{"formula": "half-Heusler SnPtTi", "sg": "F4̄3m", "case": "temperature: 300", "xc": "Boltzmann equation in the hybrid HSE06", "average κL at 300 K (HSE06, BTE) [W/(m K)]": 19.94, "lattice thermal conductivity along the least conductive direction at 300 K (BTE, HSE06) [W/(m K)]": 19.94, "lattice thermal conductivity anisotropy ratio κ_max/κ_min at 300 K (BTE, HSE06)": 1.00, "mean ratio of phonon linewidth to phonon frequency at 300 K from the Boltzmann equation with HSE06 force constants [%]": 0.50, "relative coherence contribution to the lattice thermal conductivity at 300 K (BTE, HSE06) [%]": 0.00}